SevenNet-l3i5 (machine-learned potential) run on tetragonal CuSr2LiO4 (No. 123) finished: unit-cell volume = 107.9 Å³, number of formula units Z = 1, volume per atom = 13.48 Å³
HSE06 run on tetragonal NbHf4N4 (No. 87) finished: volume of the unit cell = 225.0 Å³, number of atoms in the cell = 18
r²SCAN run on tetragonal CuAgCd (No. 107) finished: unit-cell volume (6 atoms) = 97.34 Å³
r²SCAN run on tetragonal Ag6MgY2 (No. 139) finished: unit cell volume = 363.1 Å³, number of atoms in the cell = 18
PBEsol run on cubic SnAsO3 (No. 225) finished: cell volume V (Z = 8) = 487.4 Å³
PBE run on tetragonal ordered SrSe0.5S0.5 (No. 123) finished: conventional cell volume = 118.4 Å³, number of atoms in the cell = 4, volume per atom = 29.59 Å³
r2SCAN+rVV10 run on hexagonal WTe (No. 176) finished: unit cell volume = 327.4 Å³, number of atoms in the cell = 12, volume per atom = 27.28 Å³
PBE+U run on tetragonal MnCuK4F8 (No. 123) finished: cell volume (14 atoms) = 233.4 Å³
PBEsol run on trigonal Cd5SrP4 (No. 164) finished: cell volume V (Z = 1) = 218.8 Å³
MACE-MPA-0 (machine-learned potential) run on Cu4P2O9 (Pnma) finished: unit cell volume = 718.3 Å³, number of atoms in the cell = 60
r²SCAN run on Bi2S6O21 (P-1) finished: volume of the conventional unit cell = 783.0 Å³, number of atoms in the cell = 58, volume per atom = 13.50 Å³
r²SCAN run on orthorhombic AlW2GeSi2 (No. 39) finished: conventional cell volume = 340.8 Å³, number of atoms in the cell = 24
PBEsol run on trigonal RhSrO6At (No. 149) finished: cell volume V (9 atoms) = 132.6 Å³, volume per atom = 14.73 Å³
r2SCAN+rVV10 run on monoclinic MoBi23SbAs7Se24 (No. 8) finished: unit cell volume = 3326 Å³, number of formula units Z = 2
r2SCAN+rVV10 run on C28P10SCl6 (P3) finished: unit-cell volume (45 atoms) = 708.3 Å³
MACE-MPA-0 (machine-learned potential) run on triclinic Sc8Te7Se5 (No. 1) finished: volume of the unit cell = 561.2 Å³, number of formula units Z = 1, volume per atom = 28.06 Å³
r²SCAN run on tetragonal RhEuSiN (No. 129) finished: unit cell volume (8 atoms) = 128.0 Å³, volume per atom = 16.00 Å³
PBEsol run on orthorhombic WV2HfN4 (No. 25) finished: unit cell volume = 76.45 Å³, number of atoms in the cell = 8, volume per atom = 9.556 Å³
PBE run on monoclinic ordered CoSb0.5As2.5 (No. 12) finished: unit-cell volume = 597.1 Å³, number of atoms in the cell = 32
PBE run on tetragonal ordered Sc0.5Al0.5N (No. 123) finished: volume of the unit cell = 40.81 Å³, number of atoms in the cell = 4, volume per atom = 10.20 Å³
r²SCAN run on rock-salt hafnium carbide (No. 225) finished: conventional cell volume = 99.50 Å³, number of formula units Z = 4
WC run on HfO2 (P42/nmc) finished: volume of the unit cell (Z = 2) = 65.43 Å³
HSE06 run on rhombohedral CuGeAsTe (No. 160) finished: volume of the conventional unit cell (hexagonal axes) = 295.4 Å³, number of formula units Z = 3, volume per atom = 24.62 Å³
r²SCAN run on monoclinic InBiTe (No. 11) finished: cell volume = 214.9 Å³, number of formula units Z = 2